Simulation summary

r2SCAN+rVV10 predicts that CaPbTe$_{2}$ (space group R-3m, no. 166) has a conventional cell volume (hexagonal axes, Z = 3) of 400.2 Å³.
DFT-LDA predicts that GaBP$_{2}$ (space group P-4m2, no. 115) has a conventional cell volume of 61.48 Å³ and a number of atoms in the cell of 4.